rhombohedral K₂SnGeH₆ [R3m, #160] | G0W0 from r²SCAN (with r²SCAN's spin-orbit coupling added) | calculated least direct gap by G0W0 with spin-orbit coupling: 3.43 eV | calculated excess of the least direct gap over the band gap by G0W0 with spin-orbit coupling: 0.02 eV